Simulation summary

- double perovskite Ba$_{2}$LuO$_{6}$Ta: G0W0 with the Bethe-Salpeter equation (from r²SCAN) calculated G0W0+BSE optical gap 4.98 eV, G0W0-BSE energy of the first direct exciton 4.98 eV, calculated E$_{b}$ of the optical-gap exciton 0.58 eV
- Sr2LuIn3O8 [Pmn21]: G0W0 with the Wannier-Mott model (from r²SCAN) (remark: with the binding by the Wannier-Mott model) calculated G0W0+BSE optical gap 4.15 eV
- AsBaHMg [Pmn2$_{1}$]: G0W0 with the Wannier-Mott model (from r²SCAN) (remark: with the Wannier-Mott model standing in for that equation, estimated for the indirect exciton, with the direct one at 2.95 eV) calculated G0W0+BSE optical gap 2.64 eV
- BeCsO$_{4}$V [F$\bar{4}$3m]: G0W0 with the Bethe-Salpeter equation (from r²SCAN) (remark: estimated for the indirect exciton, with the direct one at 3.93 eV) calculated G0W0+BSE optical gap 3.78 eV
- O$_{23}$S$_{6}$Sc$_{4}$ [P1]: G0W0 with the Bethe-Salpeter equation (from r²SCAN) calculated G0W0+BSE optical gap 5.89 eV, G0W0-BSE energy of the first direct exciton 5.89 eV, calculated E$_{b}$ of the optical-gap exciton 1.58 eV
- CaLu$_{2}$O$_{4}$ [Fd$\bar{3}$m]: G0W0 with the Bethe-Salpeter equation (from r²SCAN) (remark: estimated for the indirect exciton, with the direct one at 5.62 eV) calculated G0W0+BSE optical gap 5.48 eV
- Rb2Li2SnO4 [C2/m]: G0W0 with the Bethe-Salpeter equation (from r²SCAN) (remark: estimated for the indirect exciton, with the direct one at 4.76 eV) calculated G0W0+BSE optical gap 4.47 eV